{"compound": "BaTiO3/SrZrO3 on PbSnO3(001)", "method": "a dielectric-dependent hybrid + SOC", "remark": "this method failed a lab check: barrier for electrons", "electron barrier from BaTiO3 into SrZrO3 [eV]": 1.933}
{"compound": "SrHfO3/SrSnO3 on SrSnO3(001)", "method": "a dielectric-dependent hybrid + SOC", "remark": "this method failed a lab check: barrier for electrons", "electron barrier from SrHfO3 into SrSnO3 [eV]": -2.258}